DFT results

| Crystal | Symmetry | Method | Result |
|---|---|---|---|
| SrMn2B2O7 | R32 | PBE+U | cell volume V (hexagonal axes, 36 atoms) 574.6 Å³ |
| K2TiBr4Cl2 | I4/mmm, #139 | optB88-vdW | volume of the unit cell 521.6 Å³; number of atoms in the cell 18 |
| rock-salt zinc oxide | Fm-3m, #225 | LDA | volume of the conventional unit cell (Z = 4) 74.20 Å³ |
| rammelsbergite (nickel diarsenide) | - | r²SCAN | unit cell volume 97.45 Å³; number of formula units Z 2 |
| Pt4Sn | I4/m, #87 | r²SCAN | volume of the conventional unit cell 161.6 Å³; number of formula units Z 2; volume per atom 16.16 Å³ |
| In2CdF4 | I4/mmm | optB88-vdW | unit cell volume 242.1 Å³; number of formula units Z 2 |
| LaIrSn2 | Cmcm, #63 | PBEsol | unit cell volume 391.2 Å³; number of atoms in the cell 16; volume per atom 24.45 Å³ |
| Na2TiO3 | C2/m | HSE06 | unit cell volume (24 atoms) 262.1 Å³; volume per atom 10.92 Å³ |
| M'-yttrium tantalate | - | SevenNet-0 (machine-learned potential) | volume of the conventional unit cell (12 atoms) 152.6 Å³; volume per atom 12.72 Å³ |
| CaIrO3-type magnesium metasilicate | - | HSE06 | cell volume (Z = 4) 161.8 Å³ |
| Sr2Al3Ge | P-6m2, #187 | PBEsol | unit cell volume 156.5 Å³; number of atoms in the cell 6 |
| HfTiBS | P63mc, #186 | mBEEF | conventional cell volume (Z = 2) 115.3 Å³; volume per atom 14.42 Å³ |
| ErNi4B | P6/mmm | PBE | unit cell volume 146.5 Å³; number of formula units Z 2 |
| GeTaNbO6 | P42nm, #102 | PBEsol | unit cell volume 220.0 Å³; number of atoms in the cell 18; volume per atom 12.22 Å³ |
| lanthanum diselenide | C2/m, #12 | r²SCAN | unit cell volume 357.4 Å³; number of atoms in the cell 12 |
| Ca2Au2Hg | P4/mbm, #127 | r2SCAN+rVV10 | conventional cell volume (Z = 2) 237.9 Å³ |